DFT results

When a (11$\bar{2}$0) slab of 2H-copper aluminum dioxide (P6$_3$/mmc, No. 194) (slab thickness = 7.1 Å) is calculated with RPBE, the E$_{vac}$ − E$_{CBM}$ is 2.83 eV.